First-principles data

Ge<sub>i</sub> diffusion in SiC (4H, 2+ charge state) was studied in CCSD(T) embedded in RPA+ (remark: this method missed its lab check), where its activation energy for migration in the (0 0 1) plane equals 2.05 eV. Migration of the Mg<sub>Zn</sub>–V<sub>Zn</sub> pair in zinc oxide (ZnO) (wurtzite, 2- charge state) was studied in RPA+ on HSE06's orbitals (remark: this method missed its lab check), where its activation energy for migration in the (0 0 1) plane equals 1.12 eV. Fe migration by the interstitial mechanism in Y3Al5O12 (garnet, charge +3, unpaired electrons: 5) was studied in RPA+ on r2SCAN's orbitals (remark: this method missed its lab check), where its migration energy for three-dimensional diffusion equals 0.93 eV. Within r2SCAN, Br<sub>i</sub> diffusion in aluminum arsenide (AlAs) (space group F-43m) (zinc-blende, 1+ charge state) is found to have a migration barrier in all three dimensions of 1.27 eV. Cd migration by the interstitial mechanism in CdSiP2 (space group I-42d) (charge: 2, path: the easiest) was studied in r2SCAN on a learned potential's paths, where its diffusion barrier equals 0.17 eV. Within r2SCAN, interstitial vanadium diffusion in SiGe (ordered zinc-blende, neutral charge state, unpaired electrons: 1) (remark: If the spin changes on the way, to 5 unpaired electrons, the barrier in r2SCAN could be as low as 0.89 eV; If the spin changes on the way, to 5 unpaired electrons, the barrier in HSE06 could be as low as 0.68 eV; If the spin changes on the way, to 3 unpaired electrons, the barrier in r2SCAN could be as low as 1.07 eV; If the spin changes on the way, to 3 unpaired electrons, the barrier in HSE06 could be as low as 0.86 eV) is found to have a migration energy for three-dimensional diffusion of 1.38 eV. Within r2SCAN+rVV10 on a learned potential's paths, Al<sub>i</sub> diffusion in indium aluminum arsenide (In<sub>3</sub>AlAs<sub>4</sub>) (space group P-43m) (ion charge: 3, path: the easiest) is found to have a diffusion barrier of 1.22 eV. Within RPA+ on HSE06's orbitals, Cu<sub>i</sub> diffusion in gallium antimonide (GaSb) (zinc-blende, 1+ charge state) is found to have a migration energy for three-dimensional diffusion of 0.14 eV. Within HSE06 on a learned potential's paths, Zn<sub>i</sub> diffusion in zinc manganese tantalum oxide (Zn<sub>2</sub>MnTa<sub>2</sub>O<sub>8</sub>) (space group C2/c) (ion charge: 2, path: the easiest) is found to have a diffusion barrier of 0.87 eV. Cu<sub>i</sub> diffusion in lithium tantalum oxide (LiTaO<sub>3</sub>) (space group R3c) (rhombohedral, 2+ charge state, unpaired electrons: 1) was studied in r2SCAN, where its (0 0 1) in-plane migration barrier equals 1.03 eV and its three-dimensional diffusion barrier (upper limit) equals 1.75 eV. Within r2SCAN on a learned potential's paths, Zn<sub>i</sub> diffusion in monoclinic ZnAs<sub>2</sub> (path: the easiest) is found to have a diffusion barrier of 0.50 eV.